First-principles data

According to DFT (r2SCAN), monoclinic Ba4BiO12Pb3 (space group P2/m) has a conventional cell volume of 319.4 Å³ and a number of atoms in the cell of 20.
According to r2SCAN+rVV10, Sr2PbSe3 (space group P4/mmm) has a conventional cell volume (Z = 4) of 719.0 Å³ and a volume per atom of 29.96 Å³.
According to DFT-PBEsol, tetragonal GeHgSr2 (space group I4/mmm) has a conventional cell volume (Z = 2) of 228.8 Å³.
At the r2SCAN+D3(BJ)-ATM level, C9H6FNO3Se (space group P-1) shows a conventional cell volume of 454.6 Å³ and a number of atoms in the cell of 42.
At the MACE-MPA-0 (machine-learned potential) level, rhombohedral CoFeIr2Ti4 (space group R-3m) shows a conventional cell volume (hexagonal axes) of 343.5 Å³ and a number of formula units Z of 3.
According to DFT-PBEsol, rhombohedral Al2N4ScY (space group R3m) has a conventional cell volume (hexagonal axes) of 504.5 Å³ and a number of atoms in the cell of 48.
According to PBE+D3(BJ), ZrTiSe4 (space group P-3m1) has a conventional cell volume of 268.1 Å³ and a number of formula units Z of 2.
According to r2SCAN+rVV10, tetragonal Cs2I4Pt (space group P4/mmm) has a conventional cell volume (7 atoms) of 341.0 Å³.
According to DFT (r2SCAN), orthorhombic Ca2Ge2Ni2Rh (space group Pmma) has a conventional cell volume of 257.6 Å³ and a number of formula units Z of 2.
According to hybrid DFT (HSE06), Rb2AuTl (space group Cmcm) has a conventional cell volume (Z = 4) of 692.3 Å³.
At the MACE-MPA-0 (machine-learned potential) level, tetragonal dimolybdenum boride (space group I4/mcm) shows a conventional cell volume of 144.3 Å³, a number of atoms in the cell of 12 and a volume per atom of 12.03 Å³.
According to optB86b-vdW, tetragonal ClF2Ga (space group P4/ncc) has a conventional cell volume (16 atoms) of 282.4 Å³.
According to DFT (r2SCAN), orthorhombic HfN4TiZr2 (space group Fmmm) has a conventional cell volume of 727.4 Å³ and a number of formula units Z of 8.
According to DFT (r2SCAN), trigonal Fe5Ge2Te2 (space group P-3m1) has a conventional cell volume of 158.9 Å³ and a number of atoms in the cell of 9.
At the PET-MAD-S 1.6 (machine-learned potential) level, rhombohedral BiF6K2Li (space group R-3) shows a conventional cell volume (hexagonal axes, 30 atoms) of 463.1 Å³.
At the DFT (r2SCAN) level, La2Pd4Zn3In (space group P-4m2) shows a conventional cell volume (10 atoms) of 200.8 Å³.
At the DFT (r2SCAN) level, rhombohedral HgPb2S5Sn2 (space group R3m) shows a conventional cell volume (hexagonal axes) of 739.1 Å³, a number of atoms in the cell of 30 and a volume per atom of 24.64 Å³.
According to DFT (r2SCAN), trigonal Cd2MgTe6Zn3 (space group P3m1) has a conventional cell volume (12 atoms) of 379.2 Å³.
At the DFT (r2SCAN) level, triclinic ordered Sn0.5Ge0.5Se (space group P-1) shows a conventional cell volume of 198.7 Å³ and a number of atoms in the cell of 8.
According to rev-vdW-DF2, monoclinic ordered GeS0.25Se1.75 (space group Pm) has a conventional cell volume (12 atoms) of 275.8 Å³ and a volume per atom of 22.98 Å³.
At the r2SCAN+U level, LiMgWF6 (space group P-31c) shows a conventional cell volume of 210.1 Å³, a number of formula units Z of 2 and a volume per atom of 11.67 Å³.
According to SG4, cubic MoRhV2 (space group Fm-3m) has a conventional cell volume (Z = 4) of 218.1 Å³.
At the BEEF-vdW level, cubic Rb2TeI6 (rubidium hexaiodotellurate(IV)) (space group Fm-3m) shows a conventional cell volume (36 atoms) of 1738 Å³.
At the rev-vdW-DF2 level, GaO (space group R-3m) shows a conventional cell volume (hexagonal axes, 12 atoms) of 158.3 Å³.